Calculated properties

## Tm2GeO5 [C2/c]
HSE06 hybrid DFT results
formation energy: -3.1 eV/atom

## TaCoNi6 [P4/mmm]
r2SCAN meta-GGA results
states at Fermi level with spin-orbit coupling: 0.74 per eV per atom
cohesive energy with spin-orbit coupling: 5.07 eV/atom

## monoclinic LiNb10O18 (lithium niobium oxide) [P21/c], (001) surface, half a plane of O termination above O, Nb, half a plane of O, Nb, 2 O, Nb, O, O, O, Nb, O, Nb, Li, Nb, O, Nb, O, O, O, Nb, 2 O, Nb and 2 O
r2SCAN meta-GGA results
surface energy: 1.3 J/m2

## V2Te2O7F2 [P-1]
r2SCAN+U+rVV10 results
density: 5.09 g/cm³
energy above competing phases: 11 meV/atom

## Pd8Bi2Se [C2/m]
r2SCAN meta-GGA results
states at Fermi level with spin-orbit coupling: 0.41 per eV per atom

## CsHoCdTe3 [Cmcm], at 300 K
r2SCAN+rVV10 results
cubic forces at classical thermal displacements percent of harmonic: 22
four phonon percent of heat carrying phonons scattering: 12
tunnelling percent of conductivity: 7

## MgNb2Rh3Bi3 [Cc]
r2SCAN meta-GGA results
shear modulus: 51.3 GPa
Young's modulus: 136 GPa
Poisson ratio: 0.33
density: 10.1 g/cm³
hydrostatic bulk modulus: 131 GPa
universal anisotropy index: 0.01

## hexagonal YAgO2 (yttrium silver oxide) [P63/mmc]
HSE06 hybrid DFT results
theoretical band gap: 3.9 eV

## YBi2Cu2O4Se2 [I4/mmm], (101) surface, ending in O over Bi
r2SCAN meta-GGA results
surface energy: 0.7 J/m2

## C19H18O3 [P-1]
r2SCAN+rVV10 results
distance to the next valence band: 0.01 eV

## tetragonal Ba-Au-In compound Ba2Au7In [P-4m2]
r2SCAN meta-GGA results
absorption of a small sphere in water (400 to 700 nm): 29 μm²/μm³
absorption of a small sphere in water (700 to 1350 nm): 5.5 μm²/μm³

## orthorhombic ZnK2Ge2O6 [C2221]
r2SCAN meta-GGA results
quadrupole coupling size (Zn): 7.66 MHz
highest NQR line (Zn): 2.29 MHz
field gradient Vzz (Ge): -7.83 ×10²¹ V/m²
field gradient's asymmetry (Ge): 0.55
quadrupole coupling size (Ge): 37.1 MHz
highest NQR line (Ge): 6.03 MHz

## tetragonal CeLaS2F2 [P4mm]
r2SCAN meta-GGA results
mean Bader charge (La): 2.10 e
mean Bader charge (Ce): 2.07 e
mean Bader charge (S): -1.25 e
mean Bader charge (F): -0.83 e

## Pt3Te4(0001)/NaLuS2(0001) stack
r2SCAN+rVV10 with HSE06 band edges results
remark: this method failed a lab check: a barrier's change between two metals on one substrate
electron barrier: 2.92 eV
hole barrier: 0.328 eV

## monoclinic CdAg2SiTeS3 [Cm]
strained cells' stresses (r2SCAN) results
longitudinal modulus, as AMSET was given it: 75 GPa

## monoclinic LaGaI4 (lanthanum gallium iodide) [C2/m]
r2SCAN+rVV10 results
nearest neighbours (La–I): 3.11 Å
nearest neighbours (Ga–I): 3.24 Å

## orthorhombic Ir-Zn-Ga compound Ir6ZnGa5 [Cmmm]
r2SCAN meta-GGA results
colour CIELAB (L*): 74
colour CIELAB (a*): 1
colour CIELAB (b*): 1
colour CIELAB (C*): 2

## rhombohedral HgGeSb2 [R-3m]
PET-OMat-S (machine-learned potential) results
remark: without LO-TO splitting
highest zone-center phonon frequency: 134 cm-1

## NaFe3Al6Si6O21(BO3)3F [R3m], F migration by the vacancy mechanism, charge: -1, path: the easiest
HSE06 on a learned potential's paths results
migration barrier: 5.39 eV

## triclinic NiO2Cl [P-1]
r2SCAN+U+rVV10 results
states at the Fermi level: 0.36 per eV per atom

## tetragonal SnTi4GeAs2Te4 [I-42m]
r2SCAN+D3(BJ) results
lowest optical phonon at the zone centre (negative if imaginary): 73.49 cm⁻¹

## Sr2ZnAg4Ga3 [P-4m2], on the lattice of Sr2MgAg4Ga3
r2SCAN meta-GGA results
mean distance to the nearest neighbour: 2.824 Å
mean distance from the Zn site to its 4 nearest neighbours: 2.678 Å

## monoclinic In-Al compound In2Al (001) surface [C2/c], 13.3 Å thick film
HISS results
work function: 4.0 eV

## Na2LiCoH6 (sodium lithium cobalt hydride), (110) film, approximately 7 Å thick
r2SCAN meta-GGA results
ionization energy: 4.7 eV

## monoclinic Ba2Mg3H10 (barium magnesium hydride) [C2/m], holes
r2SCAN + spin-orbit coupling results
highest power factor over relaxation time (300 K): 13 ×10¹⁰ W/(m K² s)
highest power factor over relaxation time (600 K): 24 ×10¹⁰ W/(m K² s)
highest power factor over relaxation time (900 K): 28 ×10¹⁰ W/(m K² s)

## bixbyite indium oxide, Ag_i diffusion, q = +1
r2SCAN meta-GGA results
remark: this method missed its lab check
migration barrier (in all three dimensions): 1.25 eV

## laitakarite (Bi4Se3) [R-3m]
GFN1-xTB (tight binding) results
remark: without LO-TO splitting
highest zone-center phonon frequency: 190 cm-1

## tetragonal Ta-Ru-Ag compound TaRu2Ag [I-4m2]
DFT-LDA results
formation energy: 0.2 eV/atom

## (NH4)2Se2 [Amm2]
r2SCAN+rVV10 results
distance to the next valence band: 0.16 eV

## orthorhombic lithium indium diselenide, interstitial selenium
r2SCAN+rVV10 with HSE06 band edges results
transition level above valence band (+2/+1): 0.29 eV
transition level below conduction band (+2/+1): 2.37 eV
transition level above valence band (+1/0): 0.56 eV
transition level below conduction band (+1/0): 2.10 eV
transition level above valence band (0/-2): 2.41 eV
transition level below conduction band (0/-2): 0.25 eV

## SrMn2V2O8 [I41cd]
HSE06 hybrid DFT results
theoretical least direct gap: 3.46 eV

## Sr3Au2Sn3 [Cmcm]
r2SCAN meta-GGA results
electrons per atom (filled shells, Au 5d): 9.7
band centre from the Fermi level (filled shells, Au 5d): -4.58 eV
electrons per atom (filled shells, Sn 5s): 1.7
band centre from the Fermi level (filled shells, Sn 5s): -7.12 eV
electrons per atom (filled shells, Sn 5p): 3.5
band centre from the Fermi level (filled shells, Sn 5p): -1.97 eV